Calculated properties

| formula | symmetry | system | method | remark | result |
|---|---|---|---|---|---|
| double perovskite Sr2CrOsO6 | #148 | 300 K | r2SCAN+U | - | size of cubic forces relative to harmonic forces in per cent for classical thermal motion 15; percent 4-phonon contribution to τ⁻¹ of heat-carrying phonons 18; percentage of κ_lat carried by phonon coherences 10 |
| rhombohedral MgCdSe2 | #160 | -3.6% strain along the [0001] axis, no transverse cell relaxation | DFT-r2SCAN | - | ΔE vs. the undeformed cell 9.744 meV/atom; uniaxial stress σ (positive in tension) -3.021 GPa |
| monoclinic InSnSiSb | #7 | - | r2SCAN+rVV10 | - | ρ_calc 5.07 g/cm^3; E_hull (compound itself excluded from the hull) 85 meV/atom; cohesive energy E_c 3.45 eV per atom; DOS at E_F 0.02 per eV per atom |
| monoclinic MgCuF4 | #14 | - | DFT-PBEsol | - | minimum optical phonon frequency ω_min at the Γ point (imaginary modes negative) 76.43 cm^-1 |
| C15 LuIr2 (111)/rhombohedral Al2O3 (01-12) stack | - | - | r2SCAN+rVV10 | - | smallest cross-interface atomic separation 2.12 Å; interface dipole (ID) 0.28 eV |
| monoclinic HgZn2Te3 | #9 | - | DFT-HSE06 | - | calculated minimum direct band gap 1.42 eV |
| triclinic C16H13ClO2S | #2 | vacant hydrogen site, 2i site at (0.31, 0.93, 0.08), in equilibrium with the host's decomposition products | r2SCAN+rVV10 with HSE06 band edges | further charges may be stable | formation energy (E_F = E_g/2) 1.27 eV |
| olivine FePO4 | - | - | r2SCAN+U | - | average QTAIM atomic volume of Fe 7.9 Å³; average QTAIM atomic volume of P 2.8 Å³; average QTAIM atomic volume of O 13.9 Å³ |